At the SevenNet-0 (machine-learned potential) level, CoAsTe (Pmn21) shows a cell volume (Z = 2) of 111.3 Å³.